[PET-OMat-S (machine-learned potential)] tetragonal Pb4MgSe2Te3 (space group I4mm): unit cell volume = 637.0 Å³, number of formula units Z = 2, volume per atom = 31.85 Å³
[DFT-r2SCAN] CeAg2Ga (space group Fm-3m): cell volume V = 339.2 Å³, number of atoms in the cell = 16
[DFT-r2SCAN] monoclinic Ba2MgInAu4Zn4 (space group C2/m): volume of the unit cell (24 atoms) = 547.1 Å³, volume per atom = 22.80 Å³
[DFT-r2SCAN] BaLaCu4 (space group P6/mmm): conventional cell volume = 135.5 Å³, number of atoms in the cell = 6
[r2SCAN+rVV10] tetragonal CsCaP (cesium calcium phosphide) (space group P4/nmm): unit cell volume = 204.8 Å³, number of formula units Z = 2
[PET-OMAD-S (machine-learned potential)] zinc-blende BeS (space group F-43m): unit cell volume (Z = 4) = 113.3 Å³
[PET-OMAD-S (machine-learned potential)] orthorhombic Pt2SnSi (platinum tin silicide) (space group Pmc21): unit cell volume = 138.9 Å³, number of formula units Z = 2, volume per atom = 17.36 Å³
[HISS] tetragonal Cu9Zn2Ge (copper zinc germanide) (space group P4/mmm): cell volume (12 atoms) = 149.4 Å³
[PET-OMat-S (machine-learned potential)] ScSbO3 (space group R3m): cell volume (hexagonal axes) = 228.3 Å³, number of atoms in the cell = 15
[MACE-MPA-0 (machine-learned potential)] Ag8Sb (space group I4/mmm): cell volume (Z = 2) = 338.8 Å³
[PET-MAD-S 1.6 (machine-learned potential)] Ba2UP2O10 (space group C2/m): volume of the unit cell (30 atoms) = 467.8 Å³
[PET-OMAD-S (machine-learned potential)] trigonal CaCd2P2 (calcium cadmium phosphide) (space group P-3m1): cell volume V = 108.2 Å³, number of formula units Z = 1, volume per atom = 21.65 Å³
[DFT-r2SCAN] tetragonal LaBiO2S (space group I4mm): unit cell volume (Z = 2) = 187.5 Å³, volume per atom = 18.75 Å³
[RPBE] cubic Fe3GaN (iron gallium nitride) (space group Pm-3m) (remark: doubtful: a missing or small moment may come from starting with too little spin, or none): cell volume (Z = 1) = 53.46 Å³
[RPBE] Y2HfSiO7 (space group Cm): unit-cell volume = 333.4 Å³, number of formula units Z = 2
[PET-OMat-S (machine-learned potential)] hexagonal NiGe (nickel germanide) (space group P6/mmm): cell volume V = 86.13 Å³, number of atoms in the cell = 6